Ba2AlGe3 (Pmm2) was studied in r2SCAN, where its principal component of the electric field gradient at the aluminum site equals 0.20 ×10²¹ V/m², its (Vxx − Vyy)/Vzz at the Al site equals 0.85, its magnitude of CQ(Al) equals 0.695 MHz and its highest nuclear quadrupole resonance frequency of aluminum equals 0.188 MHz.
SrCoO3 (Pna21) was studied in r2SCAN+U, where its principal component of the electric field gradient at the strontium site equals 5.49 ×10²¹ V/m², its (Vxx − Vyy)/Vzz at the Sr site equals 0.42, its magnitude of CQ(Sr) equals 40.5 MHz, its highest nuclear quadrupole resonance frequency of strontium equals 6.66 MHz, its principal component of the electric field gradient at the cobalt site equals -14.9 ×10²¹ V/m² and its (Vxx − Vyy)/Vzz at the Co site equals 0.35.